First-principles data

strontium magnesium lead germanide SrMg2PbGe (I4mm) | GGA-PBEsol | mean atomic volume 26 A^3/atom
Zn2TeSe (P-4m2) | MACE-MPA-0 (machine-learned potential) | mean atomic volume 27 A^3/atom